Computed values

r2SCAN meta-GGA run on Rh4RuY5H30 [C2/m] finished: unit-cell volume = 662.4 Å³, number of formula units Z = 2
HSE06 hybrid DFT run on Ruddlesden-Popper barium orthostannate [I4/mmm] finished: unit cell volume = 228.8 Å³, number of formula units Z = 2
DFT (PBEsol) run on PdAg2PtMg2 [Pm] finished: unit-cell volume (Z = 1) = 96.32 Å³, volume per atom = 16.05 Å³
r2SCAN+rVV10 run on VHf2S6 [P-31m] finished: volume of the unit cell = 187.8 Å³, number of atoms in the cell = 9
r2SCAN meta-GGA run on Al2Nb3 [I4/mmm] finished: cell volume = 171.4 Å³, number of formula units Z = 2, volume per atom = 17.14 Å³
r2SCAN meta-GGA run on Ga7Cu5Ca [Imm2] finished: unit cell volume = 385.6 Å³, number of atoms in the cell = 26
revPBE+D3 run on B2 GaNi finished: conventional cell volume = 23.58 Å³, number of formula units Z = 1
r2SCAN+D4 run on nitrogen dioxide (NO2) [P-1] finished: cell volume V (Z = 2) = 77.52 Å³
PET-MAD-S 1.6 (machine-learned potential) run on HfWO4 [P4/mmm] finished: conventional cell volume (Z = 1) = 61.83 Å³, volume per atom = 10.30 Å³
r2SCAN meta-GGA run on Sn3Ge4C [P3m1] finished: cell volume V (8 atoms) = 192.1 Å³
DFT (PBE) run on Ti2IrPdSi4 [Pm] finished: volume of the unit cell = 117.8 Å³, number of atoms in the cell = 8
r2SCAN meta-GGA run on L12 Pt3Mn [Pm-3m] finished: cell volume V = 59.72 Å³, number of formula units Z = 1, volume per atom = 14.93 Å³